Computed values

Crystal  Space group  Functional  Remark  Magnetic moment [μB/formula unit]
AlCu$_6$Ti$_5$  Immm, #71  r2SCAN meta-GGA  another spin order may be lower  4.54
CuN$_2$P  I$\bar{4}$2d, #122  HSE06+D3  -  0.00
AuCu$_4$Th  F$\bar{4}$3m, #216  r2SCAN meta-GGA  -  0.00
NpRb$_3$Se$_6$Tl$_2$  C2/m, #12  r2SCAN+rVV10  -  3.30
CoNiO$_6$Sc$_2$  P2$_1$/c, #14  r2SCAN meta-GGA  another spin order may be lower  1.0
CaFeLiO$_3$  C2, #5  r2SCAN meta-GGA  -  0.00
AlBiCdTe  Pmn2$_1$, #31  r2SCAN meta-GGA  -  0.00
Mg2PbP2  P63/mmc  r2SCAN meta-GGA  -  0.00
C$_2$ClSc$_3$  P$\bar{3}$m1, #164  r2SCAN meta-GGA  -  0.00
Li4B3N3Te2  P321  HSE06+D3  -  0.00
AgGaSr$_4$  P4/mmm, #123  r2SCAN meta-GGA  -  0.00
LaTmO3  Pnma  DFT (PBE)  4f moments left out  0.00
MnRu3B2C2  P-6m2  DFT (PBE)  doubtful; another spin order may be lower  1.50
N$_2$RbTa  Pna2$_1$, #33  r2SCAN meta-GGA  -  0.00
Pt2Te3  R-3m  r2SCAN+D4  -  0.00
MgNiSc$_2$  F$\bar{4}$3m, #216  r2SCAN meta-GGA  -  0.00
CdGa4As4Se  R3m  HSE06 hybrid DFT  -  0.00
N$_2$Si$_2$Te  Cmc2$_1$, #36  r2SCAN meta-GGA  -  0.00
Y3Au2In2  Cmmm  r2SCAN meta-GGA  -  0.00
CCaLa  R3m, #160  r2SCAN meta-GGA  -  0.00
C$_8$Hf$_2$Sc$_6$W  P$\bar{3}$1m, #162  r2SCAN meta-GGA  -  0.00
Fe9Si3O16  Pm  r2SCAN+U  -  0.00
orthorhombic CaHfO$_3$  Pnma, #62  r2SCAN meta-GGA  -  0.00
FeV2O6  C2/c  r2SCAN+U  the magnetic order is undecided  4.00